1. Ga4V2O9 (No. 12), temperature: 300, mass of: V, mass: 10.0: Boltzmann equation in r²SCAN, with V's mass set to 10 (remark: without scattering by spins) lattice thermal conductivity along b at 300 K by the Boltzmann equation in r2SCAN, with one element's mass changed 15.94 W/(m K), lattice thermal conductivity along c at 300 K by the Boltzmann equation in r2SCAN, with one element's mass changed 12.32 W/(m K)